First-principles data

When CrTiSe4 (P2/m) is calculated with r²SCAN+rVV10, the first-neighbor distance r(Cr–Se) is 2.50 angstrom and the first-neighbor distance r(Ti–Se) is 2.52 angstrom. When inverse spinel Co2TiO4 (Imma) is calculated with r²SCAN+U, the mh* (∥ a) is 1.0 m₀, the hole effective mass along the c axis is 1.2 m₀ and the mh* (∥ b) is 1.2 m₀. We ran HSE06 on GdVO3 (Pc) and found that its maximum absolute local magnetic moment on Gd (atomic-sphere integration) is 6.89 μB and its maximum absolute local magnetic moment on V (atomic-sphere integration) is 1.41 μB. When NdRhSn (P-62m) is calculated with r2SCAN, the formation enthalpy is -0.91 eV/atom. When pseudo-hollandite TlCr5Se8 is calculated with SCAN, the spin moment at the Cr site is 2.80 μB. We ran r²SCAN+U+rVV10 shifted to the HSE06 gap on TlCaFeCl5 (C2/c) and found that its n(0) is 1.77, its ion-clamped dielectric constant is 3.14, its RI at 589 nm is 1.81, its optical birefringence (λ → ∞) is 0.037, its birefringence value (Δn) at λ = 589 nm is 0.040 and its Vd is 32. When Nb4Se3S3 (Pm) is calculated with PBEsol, the θD^el is 355.3 K. When Ti2SiC MAX phase is calculated with r²SCAN+rVV10, the volumetric mass density is 4.41 g/cm³, the decomposition energy ΔEd (compound minus competing phases) is 34 meV/atom, the E_coh is 6.47 eV/atom and the DOS(EF) is 0.38 per eV per atom. We ran r2SCAN on YRu2Zn20 (111) (Fd-3m) (outermost layer 3 Zn, subsurface RuZn3) and found that its work function is 4.38 eV. We ran HSE06+D3 on H3PS4 (Cm) and found that its calculated direct band gap is 4.152 eV and its hole effective mass (harmonic mean over directions) is 1.774 m₀. We ran HSE06 + SOC on holes in Ba2Ti7O16 (R-3) and found that its thermoelectric power (TEP) at 900 K with doping of 1e+18 per cubic centimetre is 837 μV K⁻¹, its thermoelectric power (TEP) at 900 K with doping of 1e+19 per cubic centimetre is 639 μV K⁻¹, its thermoelectric power (TEP) at 900 K with doping of 1e+20 per cubic centimetre is 440 μV K⁻¹ and its thermoelectric power (TEP) at 900 K with doping of 1e+21 per cubic centimetre is 242 μV K⁻¹. We ran r2SCAN on RuTa2(P2O7)3 (P21/c) and found that its electron effective mass me* along the b direction is 2.6 m₀, its electron eff. mass (18° off the (100) normal) is 6.6 m₀ and its electron effective mass in a direction tilted 18 degrees from the c axis is 8.4 m₀. We ran HSE06 on HfRuVN3 (Imm2) (remark: doubtful: a missing or small moment may come from starting with too little spin, or none) and found that its electronic density of states near the Fermi level (within about 0.2 eV) is 0.185 states/eV per atom. When LuCo(CO3)2 (R-3) is calculated with HSE06, the calculated Eg is 2.15 eV. When K3In3SnBr8 (R-3m) is calculated with r²SCAN+rVV10, the hole eff. mass (ab plane) is 2.5 m₀ and the hole effective mass along the c axis is 7.2 m₀. When Cs3W2Cl9 (P63/mmc) is calculated with r²SCAN+U+rVV10, the average on-site harmonic force constant for cesium is 28 N/m, the average on-site harmonic force constant for tungsten is 267 N/m and the average on-site harmonic force constant for chlorine is 81 N/m.